{"compound": "NaRhAs", "space_group": "Cmcm", "method": "DFT-r2SCAN", "cell volume [Å³]": 225.5, "number of atoms in the cell": 12, "volume per atom [Å³]": 18.79}
{"compound": "HfZrTi2Ge4Si4", "space_group": "C2", "method": "DFT-r2SCAN", "conventional cell volume [Å³]": 385.0, "number of atoms in the cell": 24}
{"compound": "Ga4LaMg", "space_group": "No. 191", "method": "r²SCAN+rVV10", "unit cell volume [Å³]": 121.0, "number of formula units Z": 1}
{"compound": "GaO(OH) (gallium oxide hydroxide)", "space_group": "No. 160", "method": "r²SCAN+rVV10", "unit-cell volume (hexagonal axes) [Å³]": 104.8, "number of atoms in the cell": 12}